First-principles data

At the r²SCAN level, the (001) surface of ZrPt (Cmcm) (ending in ZrPt over ZrPt) shows a work function Φ of 4.00 eV.
According to GGA-PBEsol, CaPo (Fm-3m) has a volume of 33.6 Å³/atom.
At the r²SCAN level, SrP2O6 (P-1) shows an occupation n_3p per P atom of 1.1, an occupied P 3p band center relative to the valence band maximum of -5.46 eV, an occupation n_2p per O atom of 5.0 and an occupied O 2p band center relative to the valence band maximum of -2.62 eV.
According to r²SCAN, Na3NpV2S6 (sodium neptunium vanadium sulfide) (C2/m) has a volume of 19.8 Å³/atom.
At the r²SCAN level, intermetallic Nb6VAu (Cmmm) shows a Bader volume averaged over Nb sites of 17.0 Å3, a Bader volume averaged over V sites of 13.5 Å3 and a Bader volume averaged over Au sites of 22.9 Å3.
At the GGA-PBEsol level, Ga substituting for Ti in Zn2TiO4 (P4322) (1 in 4) (remark: doubtful) shows a net spin magnetic moment per cell of 0.112 μB and a maximum atom-resolved spin moment of 0.026 μB.
According to HSE06 + spin-orbit coupling, electron transport in Cs3Mg2Cl7 (cesium magnesium chloride) (I4/mmm) has a peak relaxation-time-normalized power factor at 300 K of 2.8 ×10¹⁰ W/(m K² s), a peak relaxation-time-normalized power factor at 600 K of 7.1 ×10¹⁰ W/(m K² s) and a peak relaxation-time-normalized power factor at 900 K of 11 ×10¹⁰ W/(m K² s).
According to r²SCAN, Li2NpN2 (lithium neptunium nitride) (P-3m1) has a shear elastic modulus of 77.7 GPa, an elastic modulus (E) of 192 GPa, a Poisson's ratio ν of 0.24, a density ρ of 7.93 g/cm3, a bulk modulus −V(∂P/∂V) of 121 GPa and a universal anisotropy of 0.45.
According to r2SCAN+U, RbLi2PuCl6 (R-3) has an energy above the convex hull of 34 meV atom⁻¹ and a density ρ of 3.04 g/cm3.
According to r²SCAN, La4Rh7Bi6 (Im-3m) has a N(E_F) with SOC of 0.63 per eV per atom.
At the r2SCAN+rVV10 level, Pd2AuF6 (palladium gold fluoride) (C2/m) shows a magnetic moment per atom of 0.00 Bohr magnetons per atom.
According to HSE, K3HoOs2O9 (potassium holmium osmium oxide) (P-3m1) (remark: 4f moments left out) has a max. abs. magnetic moment per Os atom (within atomic spheres) of 0.69 μB.
According to r2SCAN+U, Na3Sc3CrO8 (sodium scandium chromium oxide) (R-3m) has a splitting between the top valence band and the next same-spin band of 0.03 eV.
According to r²SCAN, intermetallic Fe6CoPt (R-3m) has a V_zz at the Co nucleus of 0.33 ×10²¹ V/m², an asymmetry parameter of the electric field gradient at Co of 0.00, a magnitude of C_Q(Co) of 3.36 MHz and a highest Co NQR frequency of 0.721 MHz.
According to an estimate of Ce³⁺'s light (r2SCAN+U ΔSCF and a learned potential's force constants), La3Si6N11 (P4bm) has a Ce(III) luminescence Stokes shift (est.) of 0.38 eV and an estimated FWHM of each of the two Ce³⁺ emission bands at 300 K of 264 meV.
At the r2SCAN+rVV10 with HSE06 band edges level, a BaAl2Te4(100) [P4/nbm]/CaAgP(10-10) [P-62m] junction shows a valence band offset of BaAl2Te4 with respect to CaAgP of -1.47 eV and a conduction band offset of BaAl2Te4 with respect to CaAgP of 0.40 eV.